DFT results

With MACE-MPA-0 (machine-learned potential), we obtain for rhombohedral perovskite AlBiO3 a cell volume (hexagonal axes, 30 atoms) of 348.5 Å³.
Calculations on GaCuSr (P4/nmm) with DFT (r2SCAN) yield a unit-cell volume (6 atoms) of 140.8 Å³.
With DFT (PBE), we obtain for Nb3TaC4 (Pmm2) a volume of the conventional unit cell of 105.8 Å³ and a number of formula units Z of 1.
Calculations on Co4Pt5Cu (P4/mmm) with DFT-LDA yield a unit cell volume (Z = 1) of 126.7 Å³ and a volume per atom of 12.67 Å³.
Calculations on InCdScC2 (P-4m2) with DFT (r2SCAN) yield a unit-cell volume of 85.32 Å³ and a number of formula units Z of 1.
Calculations on Ca2Rb2O3 (P21/c) with DFT (r2SCAN) yield a cell volume V of 289.7 Å³, a number of formula units Z of 2 and a volume per atom of 20.69 Å³.
Calculations on HfZrO4 (P4/nbm) with DFT (r2SCAN) yield a unit cell volume of 131.7 Å³, a number of atoms in the cell of 12 and a volume per atom of 10.97 Å³.
With optB88-vdW, we obtain for ordered Hg0.75Zn0.25Te (I-42m) a unit cell volume (16 atoms) of 553.0 Å³ and a volume per atom of 34.56 Å³.
With r2SCAN+rVV10, we obtain for C18H16N2O (P-1) a cell volume V of 660.1 Å³ and a number of formula units Z of 2.
With HISS, we obtain for CdZnBe4Se6 (P1) a cell volume V of 233.5 Å³, a number of formula units Z of 1 and a volume per atom of 19.46 Å³.
Calculations on CuLiO (I4/mmm) with PBE+D3(BJ) yield a cell volume (24 atoms) of 267.2 Å³.
Calculations on MoNbSe4 (Cm) with r2SCAN+D3(BJ) yield a volume of the unit cell of 251.8 Å³ and a number of atoms in the cell of 12.
With DFT-LDA, we obtain for Cd2SnSe2Te (P3m1) a volume of the conventional unit cell of 147.3 Å³, a number of formula units Z of 1 and a volume per atom of 24.56 Å³.
With DFT (PBEsol), we obtain for BiAgTe3 (R3m) a conventional cell volume (hexagonal axes) of 467.4 Å³ and a number of formula units Z of 3.
Calculations on In3AlGa2N6 (P31m) with PET-OMat-S (machine-learned potential) yield a volume of the conventional unit cell of 164.2 Å³ and a number of formula units Z of 1.
With DFT (PBEsol), we obtain for Al3GaP3As (R3m) a volume of the conventional unit cell (hexagonal axes) of 503.0 Å³ and a number of formula units Z of 3.